DFT results

Ta3NbCo4Ge4 (space group P-43m) by HSE06 → lowest zone-center optical phonon frequency (negative if imaginary) 119.9 cm-1